DFT results

* CeHfO4 (C2/c): r²SCAN net moment per formula unit 0.00 μB
* Nb6Sr3F20 (P-3c1): r²SCAN net moment per formula unit 0.00 μB
* Fe5Co3Ni2 (P4/mmm): LDA net moment per formula unit 19.02 μB
* LaZn2NbN4 (I-42m): r²SCAN net moment per formula unit 0.00 μB
* Co2Ta2VO8 (C2/c): PBE+U net moment per formula unit 0.00 μB
* FePdNi (P-6m2): AM05+SOC (remark: another spin order may be lower) net moment per formula unit 3.81 μB
* GaAuMg (P-62m): r²SCAN net moment per formula unit 0.00 μB
* Ga2Co4TaMg (P4/mmm): GGA-PBEsol (remark: another spin order may be lower) net moment per formula unit 1.08 μB
* Co3Sr4O10 (P2_1/c): r²SCAN (remark: the magnetic order is undecided) net moment per formula unit 3.00 μB
* TaCsS3 (Cmc2_1): GGA-PBE net moment per formula unit 0.00 μB
* Y8CN3 (R-3m): r2SCAN+rVV10 net moment per formula unit 0.00 μB
* Mg2NBr (Pna2_1): GGA-PBE net moment per formula unit 0.00 μB